{"formula": "Ca3La2Sb3O14", "sg": "C2/m", "xc": "DFT (r2SCAN)", "⟨V_Bader⟩(Ca) [Å³]": 11.8, "⟨V_Bader⟩(La) [Å³]": 18.2, "⟨V_Bader⟩(Sb) [Å³]": 9.0, "⟨V_Bader⟩(O) [Å³]": 14.5}
{"formula": "Ag₂Y₂Se₃S", "sg": "Cm", "xc": "DFT (r2SCAN)", "⟨V_Bader⟩(Ag) [Å³]": 21.1, "⟨V_Bader⟩(Y) [Å³]": 14.9, "⟨V_Bader⟩(Se) [Å³]": 30.5, "⟨V_Bader⟩(S) [Å³]": 27.6}
{"formula": "ZrRh₂Sr₄O₉", "sg": "P321", "xc": "DFT (r2SCAN)", "⟨V_Bader⟩(Sr) [Å³]": 16.3, "⟨V_Bader⟩(Rh) [Å³]": 11.5, "⟨V_Bader⟩(Zr) [Å³]": 11.1, "⟨V_Bader⟩(O) [Å³]": 13.5}
{"formula": "Zn₇Rb₄As₇", "sg": "Cmcm", "xc": "r²SCAN+rVV10", "⟨V_Bader⟩(Rb) [Å³]": 28.0, "⟨V_Bader⟩(Zn) [Å³]": 14.9, "⟨V_Bader⟩(As) [Å³]": 31.9}
{"formula": "Ga₃Pd₄NiSr₂", "sg": "P4̄m2", "xc": "DFT (r2SCAN)", "⟨V_Bader⟩(Sr) [Å³]": 18.1, "⟨V_Bader⟩(Ni) [Å³]": 15.8, "⟨V_Bader⟩(Pd) [Å³]": 22.6, "⟨V_Bader⟩(Ga) [Å³]": 16.8}
{"formula": "Ti₂PbO₆", "sg": "C2/m", "xc": "DFT (r2SCAN)", "⟨V_Bader⟩(Pb) [Å³]": 14.2, "⟨V_Bader⟩(Ti) [Å³]": 6.9, "⟨V_Bader⟩(O) [Å³]": 13.4}
{"formula": "LaAtBr", "sg": "Cmcm", "xc": "r²SCAN+rVV10", "⟨V_Bader⟩(La) [Å³]": 24.7, "⟨V_Bader⟩(At) [Å³]": 46.8, "⟨V_Bader⟩(Br) [Å³]": 34.9}
{"formula": "In₄As₃Te", "sg": "I4̄2m", "xc": "r²SCAN+rVV10", "⟨V_Bader⟩(In) [Å³]": 25.5, "⟨V_Bader⟩(As) [Å³]": 33.8, "⟨V_Bader⟩(Te) [Å³]": 44.4}
{"formula": "In₅RbBr₆", "sg": "C2/m", "xc": "r²SCAN+rVV10", "⟨V_Bader⟩(Rb) [Å³]": 28.8, "⟨V_Bader⟩(In) [Å³]": 31.9, "⟨V_Bader⟩(Br) [Å³]": 40.5}
{"formula": "Pd₃Sr₂Sb₂", "sg": "P2₁/c", "xc": "r²SCAN+rVV10", "⟨V_Bader⟩(Sr) [Å³]": 20.1, "⟨V_Bader⟩(Pd) [Å³]": 24.7, "⟨V_Bader⟩(Sb) [Å³]": 30.8}
{"formula": "ZnBa₂S₃", "sg": "Pnma", "xc": "r²SCAN+rVV10", "⟨V_Bader⟩(Ba) [Å³]": 26.3, "⟨V_Bader⟩(Zn) [Å³]": 13.3, "⟨V_Bader⟩(S) [Å³]": 30.9}
{"formula": "Ga₂CuIr₂", "sg": "P4/mbm", "xc": "DFT (r2SCAN)", "⟨V_Bader⟩(Ir) [Å³]": 18.9, "⟨V_Bader⟩(Cu) [Å³]": 13.1, "⟨V_Bader⟩(Ga) [Å³]": 10.9}
{"formula": "Rb3KAg2Sb2", "sg": "Pm", "xc": "r²SCAN+rVV10", "⟨V_Bader⟩(Rb) [Å³]": 31.0, "⟨V_Bader⟩(K) [Å³]": 25.0, "⟨V_Bader⟩(Ag) [Å³]": 34.1, "⟨V_Bader⟩(Sb) [Å³]": 50.8}
{"formula": "Sr2GaAl", "sg": "P21/m", "xc": "DFT (r2SCAN)", "⟨V_Bader⟩(Sr) [Å³]": 24.1, "⟨V_Bader⟩(Ga) [Å³]": 44.4, "⟨V_Bader⟩(Al) [Å³]": 37.5}
{"formula": "Sm4N2S3", "sg": "C2/m", "xc": "DFT (r2SCAN)", "⟨V_Bader⟩(Sm) [Å³]": 18.2, "⟨V_Bader⟩(N) [Å³]": 18.9, "⟨V_Bader⟩(S) [Å³]": 31.6}
{"formula": "Sc₆GeC₂S₃", "sg": "C2/m", "xc": "DFT (r2SCAN)", "⟨V_Bader⟩(Sc) [Å³]": 10.3, "⟨V_Bader⟩(Ge) [Å³]": 26.6, "⟨V_Bader⟩(C) [Å³]": 19.1, "⟨V_Bader⟩(S) [Å³]": 24.7}
{"formula": "Ga₉Cu₂Sr₃", "sg": "Immm", "xc": "DFT (r2SCAN)", "⟨V_Bader⟩(Sr) [Å³]": 18.0, "⟨V_Bader⟩(Cu) [Å³]": 17.2, "⟨V_Bader⟩(Ga) [Å³]": 20.9}
{"formula": "PbFr₂Cl₄", "sg": "I4/mmm", "xc": "r²SCAN+rVV10", "⟨V_Bader⟩(Fr) [Å³]": 45.6, "⟨V_Bader⟩(Pb) [Å³]": 22.6, "⟨V_Bader⟩(Cl) [Å³]": 36.4}
{"formula": "CuMoO4-III", "sg": "P-1", "xc": "DFT (r2SCAN)", "⟨V_Bader⟩(Cu) [Å³]": 9.2, "⟨V_Bader⟩(Mo) [Å³]": 8.9, "⟨V_Bader⟩(O) [Å³]": 12.2}
{"formula": "Sn₃Ru₂Ti₃", "sg": "P6̄2m", "xc": "DFT (r2SCAN)", "⟨V_Bader⟩(Ti) [Å³]": 10.6, "⟨V_Bader⟩(Ru) [Å³]": 20.8, "⟨V_Bader⟩(Sn) [Å³]": 22.8}
{"formula": "CuK₃Cs₂Sb₂", "sg": "R3̄m", "xc": "r²SCAN+rVV10", "⟨V_Bader⟩(Cs) [Å³]": 38.7, "⟨V_Bader⟩(K) [Å³]": 25.1, "⟨V_Bader⟩(Cu) [Å³]": 23.5, "⟨V_Bader⟩(Sb) [Å³]": 62.7}
{"formula": "RbAuSe3", "sg": "C2/c", "xc": "r²SCAN+rVV10", "⟨V_Bader⟩(Rb) [Å³]": 28.1, "⟨V_Bader⟩(Au) [Å³]": 29.2, "⟨V_Bader⟩(Se) [Å³]": 30.3}
{"formula": "Zn₃Pt₂Ba₃", "sg": "Cmcm", "xc": "DFT (r2SCAN)", "⟨V_Bader⟩(Ba) [Å³]": 29.3, "⟨V_Bader⟩(Pt) [Å³]": 32.5, "⟨V_Bader⟩(Zn) [Å³]": 24.4}
{"formula": "CrMnO₄", "sg": "P2₁/c", "xc": "r²SCAN+U", "⟨V_Bader⟩(Mn) [Å³]": 9.7, "⟨V_Bader⟩(Cr) [Å³]": 7.2, "⟨V_Bader⟩(O) [Å³]": 14.6}
{"formula": "Rb3Bi2Cl6F3", "sg": "P-3m1", "xc": "r²SCAN+rVV10", "⟨V_Bader⟩(Rb) [Å³]": 29.2, "⟨V_Bader⟩(Bi) [Å³]": 19.5, "⟨V_Bader⟩(Cl) [Å³]": 32.2, "⟨V_Bader⟩(F) [Å³]": 19.2}
{"formula": "OsRb₂Br₅Cl", "sg": "I4mm", "xc": "r²SCAN+rVV10", "⟨V_Bader⟩(Rb) [Å³]": 27.6, "⟨V_Bader⟩(Os) [Å³]": 15.1, "⟨V_Bader⟩(Br) [Å³]": 34.5, "⟨V_Bader⟩(Cl) [Å³]": 30.1}
{"formula": "Ni₂GeP", "sg": "Pnma", "xc": "DFT (r2SCAN)", "⟨V_Bader⟩(Ni) [Å³]": 11.0, "⟨V_Bader⟩(Ge) [Å³]": 15.9, "⟨V_Bader⟩(P) [Å³]": 14.1}
{"formula": "LaAsSe", "sg": "Cmce", "xc": "r²SCAN+rVV10", "⟨V_Bader⟩(La) [Å³]": 20.9, "⟨V_Bader⟩(As) [Å³]": 25.6, "⟨V_Bader⟩(Se) [Å³]": 29.8}
{"formula": "TiMg₄N₄", "sg": "P1̄", "xc": "DFT (r2SCAN)", "⟨V_Bader⟩(Mg) [Å³]": 5.3, "⟨V_Bader⟩(Ti) [Å³]": 8.4, "⟨V_Bader⟩(N) [Å³]": 19.3}
{"formula": "Pd₂CuTe₄", "sg": "C2/m", "xc": "DFT (r2SCAN)", "⟨V_Bader⟩(Cu) [Å³]": 12.7, "⟨V_Bader⟩(Pd) [Å³]": 18.1, "⟨V_Bader⟩(Te) [Å³]": 28.2}
{"formula": "BaMg4In2", "sg": "R-3m", "xc": "DFT (r2SCAN)", "⟨V_Bader⟩(Ba) [Å³]": 32.0, "⟨V_Bader⟩(Mg) [Å³]": 11.1, "⟨V_Bader⟩(In) [Å³]": 60.4}
{"formula": "Sc3ZrFe8", "sg": "R3m", "xc": "DFT (r2SCAN)", "⟨V_Bader⟩(Sc) [Å³]": 11.1, "⟨V_Bader⟩(Zr) [Å³]": 15.0, "⟨V_Bader⟩(Fe) [Å³]": 15.9}